Simulation summary

LiCa₃OsO₆ (#167)
functional: r2SCAN+rVV10
remark: in its own antiferromagnetic order
net magnetic moment: 0.00 μB per formula unit

Lu₄PtTe₄ (#215)
functional: r2SCAN+rVV10
net magnetic moment: 0.00 μB per formula unit

PbTh2N2 (I4/mmm)
functional: r2SCAN
remark: the magnetic order is undecided
net magnetic moment: 0.00 μB per formula unit

MoGaO₃ (#11)
functional: LDA
remark: not the ground state
net magnetic moment: 0.00 μB per formula unit

Mo3Te3I (R-3)
functional: r2SCAN+D4
net magnetic moment: 0.00 μB per formula unit

LiAc₂NbO₆ (#14)
functional: r2SCAN
net magnetic moment: 0.00 μB per formula unit

Co₃Au (#221)
functional: PBEsol
remark: another spin order may be lower
net magnetic moment: 5.09 μB per formula unit

RaAu₂ (#191)
functional: PBE
net magnetic moment: 0.00 μB per formula unit

K2AuCoO4 (Pm)
functional: LC-ωPBE
net magnetic moment: 0.00 μB per formula unit

AgInVF₆ (#216)
functional: LDA
remark: another spin order may be lower
net magnetic moment: 1.00 μB per formula unit

Bi₂BrF₅ (#6)
functional: r2SCAN+rVV10
net magnetic moment: 0.00 μB per formula unit

LaBiSe₄ (#129)
functional: r2SCAN+D4
net magnetic moment: 0.00 μB per formula unit

Y6Co4NiPd (I4/mmm)
functional: HISS
remark: another spin order may be lower
net magnetic moment: 2.49 μB per formula unit

CeAsO (#139)
functional: r2SCAN
remark: the magnetic order is undecided
net magnetic moment: 0.7 μB per formula unit

Tl₃O(NO₂) (#6)
functional: r2SCAN
net magnetic moment: 0.00 μB per formula unit

Cs₂Pt (#194)
functional: HSE06+D3
net magnetic moment: 0.00 μB per formula unit